Computed values

[r2SCAN+rVV10] AgIn3As2S2 [No. 115]: bulk modulus K = 61 GPa
[r2SCAN] LiBa2AlS4 [No. 11]: enthalpy of formation = -1.99 eV atom⁻¹
[optB88-vdW] CaPbScIn [F-43m] (remark: without LO-TO splitting): highest phonon wavenumber at q = 0 (without LO–TO splitting) = 168 cm⁻¹
[HSE06] Mg2ZrPd [P4/mmm] (remark: doubtful): average Fermi velocity = 4.144 10⁵ m/s
[r2SCAN] Ca2Ag3Ga4Sn [No. 115], 119Sn Mössbauer resonance: Sn Mössbauer shift δ (w.r.t. CaSnO3 or SnO2) = 1.88 mm/s, quadrupole splitting ΔE_Q of Sn = 0.44 mm/s, principal EFG component V_zz at the Sn site = -5.30 ×10²¹ V/m², Sn quadrupolar asymmetry parameter η_Q = 0.00
[r2SCAN+rVV10] MnSF [No. 156] (remark: not the ground state): magnetization M = 1.33 Bohr magnetons per atom
[r2SCAN+U] stibivanite-2M (VSb2O5): O 2p PDOS per atom integrated over occupied states = 4.9, O 2p-band center vs. VBM (occupied states) = -4.03 eV
[r2SCAN] Al2B2NAs3 [No. 8]: enthalpy of formation = -0.18 eV atom⁻¹
[r2SCAN] PtNi4Al5 [P4/m], -1% biaxial strain in the (001) plane: lattice constant a = 6.437 Å, length of lattice vector c = 2.948 Å, ρ_calc = 7.677 g/cm³, mean nearest-neighbour (NN) spacing = 2.485 Å, shortest Al–neighbor distance in the first coordination shell = 2.468 Å, maximum first-shell Al–neighbour separation r_max = 3.024 Å
[r2SCAN] CaAu6Si2 [No. 123]: intraband plasma frequency = 5.39 eV, root mean square (RMS) electron velocity on the Fermi surface = 8.40 ×10⁵ m/s, ρ_0λ product = 15.2 ×10⁻¹⁶ Ω m², lowest Drude plasma frequency = 4.12 eV, plasma frequency along the direction where it is highest = 5.93 eV, ρ_0λ along the best axis = 13.0 ×10⁻¹⁶ Ω m²
[HSE06 on a learned potential's paths] orthorhombic perovskite YGaO3, migration of the yttrium vacancy, ion charge: 3, path: the easiest: migration energy = 3.33 eV
[r2SCAN] SrPtGa2Si [No. 107]: enthalpy of formation = -0.73 eV atom⁻¹
[r2SCAN] ScTa2NbC4 [P2/m]: unsigned quadrupole coupling constant (QCC) of Nb = 19.8 MHz, maximum niobium nuclear quadrupole resonance (NQR) frequency = 3.27 MHz
[r2SCAN] NbV2C [No. 194]: ρ_calc = 6.72 g/cm³, energy relative to the most stable decomposition products = 142 meV/atom, cohesive energy E_c = 6.15 eV atom⁻¹, electronic density of states at the Fermi level N(E_F) = 0.91 per eV per atom
[r2SCAN+rVV10] Ra2P2S6 [No. 12], spin-unpolarized: ρ_calc = 4.69 g/cm³, cohesive energy E_c = 4.24 eV atom⁻¹
[r2SCAN+rVV10] Mg3HgS4 [P-43m]: ρ_calc = 3.59 g/cm³, energy relative to the most stable decomposition products = 57 meV/atom, cohesive energy E_c = 3.59 eV atom⁻¹